Simulation summary

Formula & Symmetry & Functional & Remark & Result \\
\hline
Ca(N3)2·2H2O & P21/c & DFT-HSE06 & - & calculated minimum direct energy gap 5.68 eV; calculated E$_{g}$ (with SOC) 5.62 eV \\
a-Se$_{0.84}$Ge$_{0.16}$ & - & r2SCAN+rVV10 & a learned potential made the glass & clamped-ion relative permittivity 6.82; static relative permittivity 8.67 \\